First-principles data

Calculations on ordered Ge0.25Si0.75 (space group #10) with PET-OMAD-S (machine-learned potential) yield a volume of the unit cell (8 atoms) of 164.8 Å³ and a volume per atom of 20.60 Å³. With PET-OMAD-S+D3(BJ) (machine-learned potential), we obtain for Ca2SnO4 (space group #139) a volume of the unit cell of 187.1 Å³ and a number of formula units Z of 2. Calculations on CrAl12 (space group #204) with SevenNet-l3i5 (machine-learned potential) yield a unit cell volume (26 atoms) of 420.3 Å³. With SevenNet-0+D3(BJ) (machine-learned potential), we obtain for RbSn2Br5 (space group #140) a unit-cell volume (Z = 4) of 1030 Å³ and a volume per atom of 32.20 Å³. With DFT (PBE), we obtain for pyrite-type IrS2 a cell volume of 189.4 Å³ and a number of formula units Z of 4. Calculations on AlIn3N4 (space group #215) with DFT (PBEsol) yield a unit cell volume of 112.5 Å³, a number of formula units Z of 1 and a volume per atom of 14.06 Å³. With r2SCAN meta-GGA, we obtain for KFeF3 (space group #166) a volume of the conventional unit cell (hexagonal axes) of 207.2 Å³ and a number of atoms in the cell of 15. With HSE06 hybrid DFT, we obtain for BaPbSi2O6 (space group #225) a conventional cell volume of 417.6 Å³, a number of atoms in the cell of 40 and a volume per atom of 10.44 Å³. Calculations on Pb3SnTi2O9 (space group P4/mmm) with DFT (PBEsol) yield a cell volume V of 188.4 Å³ and a number of formula units Z of 1. Calculations on WS2 (space group #166) with rev-vdW-DF2 yield a cell volume (hexagonal axes) of 160.9 Å³, a number of atoms in the cell of 9 and a volume per atom of 17.88 Å³. Calculations on K2SrPbGe2O7 (space group #143) with SevenNet-0 (machine-learned potential) yield a unit-cell volume (13 atoms) of 246.6 Å³. Calculations on Zr2MoCN2 (space group #139) with r2SCAN meta-GGA yield a unit cell volume of 139.2 Å³ and a number of atoms in the cell of 12. Calculations on KNa2Au3C6 (space group #12) with PET-OMAD-S (machine-learned potential) yield a unit cell volume of 476.6 Å³ and a number of atoms in the cell of 24. With r2SCAN+U, we obtain for Ti2TcO6 (space group #44) a unit cell volume (36 atoms) of 423.4 Å³. Calculations on Ga3AlN4 (space group I-42m) with r2SCAN meta-GGA yield a cell volume V of 178.7 Å³ and a number of atoms in the cell of 16. Calculations on fluorite-type CuAl2 (space group #225) with DFT (PBEsol) yield a conventional cell volume of 188.2 Å³ and a number of formula units Z of 4.